Computed values

Formula, Space group, observed, Theory, Remark, Result
NaHoSe2, R-3m, -, r2SCAN+rVV10, -, maximum phonon frequency 227 cm^-1; zone-center wavenumber ν_LO of the highest longitudinal mode 227 cm^-1; phonon band center 133 cm^-1; first-moment Debye temperature 255 K; largest gap in the phonon spectrum 0 cm^-1; zero-point vibrational energy 24.7 meV atom⁻¹
KZnAs, P63/mmc, -, r2SCAN+rVV10, -, maximum phonon frequency 272 cm^-1; zone-center wavenumber ν_LO of the highest longitudinal mode 272 cm^-1; phonon band center 138 cm^-1; first-moment Debye temperature 264 K; largest gap in the phonon spectrum 11 cm^-1; zero-point vibrational energy 25.6 meV atom⁻¹
RbPrS2, R-3m, -, r2SCAN+rVV10, -, maximum phonon frequency 286 cm^-1; zone-center wavenumber ν_LO of the highest longitudinal mode 286 cm^-1; phonon band center 152 cm^-1; first-moment Debye temperature 291 K; largest gap in the phonon spectrum 19 cm^-1; zero-point vibrational energy 28.2 meV atom⁻¹
monoclinic NbOBr₂, C2, -, r2SCAN+rVV10, -, maximum phonon frequency 928 cm^-1; zone-center wavenumber ν_LO of the highest longitudinal mode 837 cm^-1; phonon band center 216 cm^-1; first-moment Debye temperature 415 K; largest gap in the phonon spectrum 144 cm^-1; zero-point vibrational energy 40.3 meV atom⁻¹
Zn3BeSe4, P-43m, -, r2SCAN, -, maximum phonon frequency 469 cm^-1; zone-center wavenumber ν_LO of the highest longitudinal mode 469 cm^-1; phonon band center 192 cm^-1; first-moment Debye temperature 367 K; largest gap in the phonon spectrum 181 cm^-1; zero-point vibrational energy 35.6 meV atom⁻¹
hexagonal TiO, P6̄2m, -, r2SCAN+U, "may be too low, without LO-TO splitting", maximum phonon frequency 599 cm^-1
hexagonal LaSeF, P6₃/mmc, -, r2SCAN, -, maximum phonon frequency 365 cm^-1; zone-center wavenumber ν_LO of the highest longitudinal mode 365 cm^-1; phonon band center 170 cm^-1; first-moment Debye temperature 325 K; largest gap in the phonon spectrum 41 cm^-1; zero-point vibrational energy 31.5 meV atom⁻¹
triclinic V₇S₈, P1̄, -, r2SCAN, "may be too low, without LO-TO splitting", maximum phonon frequency 367 cm^-1
rhombohedral Sr₃FeScO₆, R3̄c, -, r2SCAN+U, -, maximum phonon frequency 617 cm^-1; phonon band center 291 cm^-1; first-moment Debye temperature 559 K; largest gap in the phonon spectrum 6 cm^-1; zero-point vibrational energy 54.1 meV atom⁻¹; specific heat at constant volume at 298 K 0.496 J/(g K)
half-Heusler TiPdSn, F4̄3m, -, r2SCAN, -, maximum phonon frequency 250 cm^-1; zone-center wavenumber ν_LO of the highest longitudinal mode 243 cm^-1; phonon band center 170 cm^-1; first-moment Debye temperature 326 K; largest gap in the phonon spectrum 24 cm^-1; zero-point vibrational energy 31.6 meV atom⁻¹
MgZn2-type BaMg₂, -, -, r2SCAN, -, maximum phonon frequency 221 cm^-1; phonon band center 121 cm^-1; first-moment Debye temperature 233 K; largest gap in the phonon spectrum 30 cm^-1; zero-point vibrational energy 22.5 meV atom⁻¹; specific heat at constant volume at 298 K 0.389 J/(g K)
monoclinic Cu₂ZnGeTeS₃, Cm, -, r2SCAN, -, maximum phonon frequency 364 cm^-1; zone-center wavenumber ν_LO of the highest longitudinal mode 364 cm^-1; phonon band center 186 cm^-1; first-moment Debye temperature 356 K; largest gap in the phonon spectrum 30 cm^-1; zero-point vibrational energy 34.5 meV atom⁻¹
monoclinic Y₂MgVO₆, P2₁/c, -, r2SCAN+U, -, maximum phonon frequency 723 cm^-1; zone-center wavenumber ν_LO of the highest longitudinal mode 717 cm^-1; phonon band center 361 cm^-1; first-moment Debye temperature 692 K; largest gap in the phonon spectrum 0 cm^-1; zero-point vibrational energy 67.1 meV atom⁻¹
AuSbTe, C2/c, -, r2SCAN+rVV10, -, maximum phonon frequency 174 cm^-1; phonon band center 103 cm^-1; first-moment Debye temperature 198 K; largest gap in the phonon spectrum 11 cm^-1; zero-point vibrational energy 19.2 meV atom⁻¹; specific heat at constant volume at 298 K 0.164 J/(g K)
triclinic CoV₃O₈, P1, -, r2SCAN+U, -, maximum phonon frequency 1012 cm^-1; zone-center wavenumber ν_LO of the highest longitudinal mode 993 cm^-1
tetragonal GaAs, P4₂/mnm, "GaAs (F-43m): zone-centre LO phonon 291 cm⁻¹ ((100) substrate, Raman); GaAs (cubic, F-43m): Debye temperature 344 K", r2SCAN+rVV10, -, maximum phonon frequency 302 cm^-1; zone-center wavenumber ν_LO of the highest longitudinal mode 302 cm^-1; phonon band center 179 cm^-1; first-moment Debye temperature 343 K; largest gap in the phonon spectrum 0 cm^-1; zero-point vibrational energy 33.2 meV atom⁻¹
tetragonal BaNdCuO₂(BO₃), P4bm, -, r2SCAN, -, maximum phonon frequency 1324 cm^-1; zone-center wavenumber ν_LO of the highest longitudinal mode 1318 cm^-1; phonon band center 382 cm^-1; first-moment Debye temperature 732 K; largest gap in the phonon spectrum 282 cm^-1; zero-point vibrational energy 71.0 meV atom⁻¹